DFT results

crystal & symmetry & theory & result \\
\hline
InNi6Y12 & Im-3 & DFT-r2SCAN & volume 24.3 Å³/atom \\
ZnSnAsP & I212121 & perturbation theory (r2SCAN) & electronic permittivity, as AMSET was given it 11.9 \\
Br6K3Tl & P2_1/c & r2SCAN+rVV10 & electron density of states mass 1.3 m_e; effective density of conduction states at 300 K 3.8e+19 per cm³; distance to the next conduction band 0.03 eV; hole mass 12 m_e; hole density of states mass 11 m_e; effective density of valence states at 300 K 9.7e+20 per cm³ \\
La5In2Bi2 & Cmce & r2SCAN+rVV10 & mean Bader charge (La) 1.33 e; mean Bader charge (In) -1.67 e; mean Bader charge (Bi) -1.65 e \\
film of tetragonal MnIr(110) on tetragonal TiGa3(001) & - & r2SCAN+rVV10 & work of separation 5.21 J/m²; shortest distance across 2.59 Å; contact potential 0.53 eV \\
PdTeO3 & C2/m & r2SCAN+rVV10 & hole density of states mass 2.6 m_e; effective density of valence states at 300 K 1e+20 per cm³; distance to the next valence band 0.69 eV \\
Br8NpRbSn2 & P2/m & r2SCAN+rVV10 & formation energy -1.33 eV/atom \\
NaIrSe2 & R-3m & r2SCAN+rVV10 & calculated band gap 1.06 eV \\